CaBa [P6<sub>3</sub>/mmc, hexagonal]; MS-B86bl; formation energy per atom: 0.05 eV/atom
LuNaSSe [R-3m]; PET-OMAD-S (machine-learned potential); wavenumber of the lowest-lying optical phonon at the Brillouin zone centre (negative if imaginary): 51.26 cm⁻¹
Pm-3m TaIr3(111) on P63/mmc Sc2O2S(0001); r²SCAN+rVV10; minimum distance across the interface d<sub>min</sub>: 2.01 angstrom; dipole-induced potential shift at the interface: 1.59 eV
Mn3Co2Si [Fd-3m], (110) surface; r²SCAN; surface energy: 2.17 J m-2
ZnLa<sub>2</sub>O<sub>4</sub> [C2/m, monoclinic], negative charge carriers (e⁻); r²SCAN with spin–orbit coupling; Seebeck coefficient S at T = 300 K and doping concentration 1e+18 cm⁻³: -422 μV/K; Seebeck coefficient S at T = 300 K and doping concentration 1e+19 cm⁻³: -230 μV/K; Seebeck coefficient S at T = 300 K and doping concentration 1e+20 cm⁻³: -78 μV/K
Zn2SiO4 [I-42d]; r²SCANh; calculated smallest direct band-gap energy E<sub>g</sub>,dir: 4.48 eV; ρ<sub>calc</sub>: 4.70 g cm⁻³; decomposition energy (negative if stable): 17 meV atom⁻¹ [lab value: Zn2SiO4 (willemite, R-3): band gap 5.4 eV, density 3.9 g/cm³]
KMo(PO4)2 [C2/m]; r²SCAN+U; ρ<sub>calc</sub>: 3.13 g cm⁻³
BaSi2O5 [Pnma], C on O's site, site 4c at 0.34 0.25 0.04; r²SCAN with HSE06 band edges (remark: further charges may be stable); (+2/0) thermodynamic transition level above the valence band edge: 0.84 eV; (+2/0) thermodynamic transition level below the conduction band edge: 5.76 eV; (0/-1) thermodynamic transition level above the valence band edge: 3.63 eV; (0/-1) thermodynamic transition level below the conduction band edge: 2.97 eV; (-1/-2) thermodynamic transition level above the valence band edge: 5.08 eV; (-1/-2) thermodynamic transition level below the conduction band edge: 1.53 eV
Ag<sub>2</sub>NaK<sub>3</sub>Sb<sub>2</sub> [Pm, monoclinic]; r²SCAN+rVV10; formation energy per atom: -0.45 eV/atom
Cu2MgSiTeSe3 [Cm], P on Si's site, in the growth that favours it most; r²SCAN with HSE06 band edges; defect formation energy ΔH<sub>D</sub>,q (q = +1, E<sub>F</sub> = E<sub>V</sub>): 1.03 eV; defect formation energy ΔH<sub>D</sub>,q (q = 0, E<sub>F</sub> = E<sub>V</sub>): 1.95 eV; defect formation energy ΔH<sub>D</sub>,q (q = -1, E<sub>F</sub> = E<sub>V</sub>): 3.22 eV; defect formation energy ΔH<sub>D</sub>,q (q = -2, E<sub>F</sub> = E<sub>V</sub>): 5.35 eV
MgCrO<sub>5</sub>P [C2/c, monoclinic]; r²SCAN+U; T<sub>N</sub>: 32 K; mean-field estimate of the ordering temperature: 95 K; Curie–Weiss θ: -96 K; energy width of the spin-wave spectrum: 16 meV; maximum spin wave speed c<sub>max</sub>: 8.2 km s⁻¹; spin-wave velocity along the slowest direction: 2.3 km s⁻¹
CuNi<sub>2</sub>Sc [P4/mmm, tetragonal]; r²SCAN; Ni–Cu nearest-neighbor distance: 2.59 angstrom; Sc–Ni nearest-neighbor distance: 2.59 angstrom
kappa-gallium sesquioxide [Pna2<sub>1</sub>, orthorhombic]; GW (G₀W₀@r²SCAN); calculated band gap E<sub>g</sub>: 4.96 eV [lab value: band gap 4.9 eV (κ)]
Mo3Al8 [C2/m], dilute Si solute; r²SCAN (remark: it replaces Al; with a chemical potential of -0.44 eV for the replaced atom); ΔH<sub>sol</sub> (elemental solute reference): -0.24 eV
CoNaAs [P4/nmm, tetragonal]; DFT-LDA; bulk elastic modulus: 54 GPa
Be<sub>2</sub>Ge<sub>2</sub>As<sub>3</sub>P [C2, monoclinic], temperature: 300 K; r²SCAN; intragranular κ<sub>lat</sub> along the a axis (grain size 100 nm): 12 W m⁻¹ K⁻¹; κ<sub>L</sub> ∥ b (within one 100 nm grain): 13 W m⁻¹ K⁻¹; grain-interior phonon thermal conductivity parallel to c at 100 nm grain size: 13 W m⁻¹ K⁻¹
RbCuZrTe3 [P2_1/m, No. 11]; r²SCAN+rVV10; average partial charge on rubidium by Bader partitioning: 0.79 e; average partial charge on copper by Bader partitioning: 0.17 e; average partial charge on zirconium by Bader partitioning: 1.81 e; average partial charge on tellurium by Bader partitioning: -0.92 e
BaLi<sub>4</sub>Te<sub>3</sub> [P4/mmm, tetragonal]; r²SCAN+rVV10; magnetic moment per atom: 0.00 μB/atom
AuCu<sub>2</sub>Pt [Cmmm, orthorhombic]; r²SCAN; total DOS at the Fermi energy calculated with SOC: 0.30 per eV per atom
Bi<sub>3</sub>TlF<sub>10</sub> [Fm-3m, cubic]; r²SCAN; energy separation ΔE to the next valence band: 0.00 eV
SrGeS<sub>2</sub> [R-3m, rhombohedral]; PET-OMat-S (machine-learned potential); wavenumber of the lowest-lying optical phonon at the Brillouin zone centre (negative if imaginary): -40.55 cm⁻¹
HgCdSSe [R3m, rhombohedral]; GGA-PBEsol; bulk elastic modulus: 56 GPa
Mn<sub>2</sub>ScB<sub>2</sub> [I4/mmm, tetragonal]; r²SCAN; bulk elastic modulus: 144 GPa
UHg<sub>3</sub>Te<sub>2</sub>Cl<sub>6</sub> [P2<sub>1</sub>/c, monoclinic]; HSE; calculated band gap E<sub>g</sub>: 3.14 eV [lab value: UHg3Te2Cl6 (monoclinic): band gap 2.6 eV (approximate)]